Calculated properties

chalcopyrite silver gallium disulfide by PBE+D3 => conventional cell volume 340.3 Å³, number of formula units Z 4
ZnPt5Pd2 (I4/mmm) by r²SCAN => conventional cell volume 238.6 Å³, number of atoms in the cell 16
Cu4TiS4 (I-42m) by PBEsol => unit cell volume 299.8 Å³, number of atoms in the cell 18
Sr2MnAlO6 (Fm-3m) by r2SCAN+U => unit cell volume (40 atoms) 439.2 Å³
Ga4Au3Ba (P4/mmm) by PET-OMat-S (machine-learned potential) => unit cell volume (8 atoms) 179.1 Å³, volume per atom 22.38 Å³
ScHf5Pd16Si7 (I4mm) by r²SCAN => volume of the unit cell 889.1 Å³, number of formula units Z 2
Ni3Pd2Rh3Fe8 (Amm2) by PBEsol => unit cell volume (Z = 2) 387.8 Å³, volume per atom 12.12 Å³
InCuCs2Br6 (Fm-3m) by r2SCAN+rVV10 => conventional cell volume (40 atoms) 1227 Å³